First-principles data

crystal	symmetry	method	λ_ep (r2SCAN)
LaBi2	Cmce	linear response in r2SCAN	0.35
Mg2AgB3	P-3m1	linear response in r2SCAN	0.50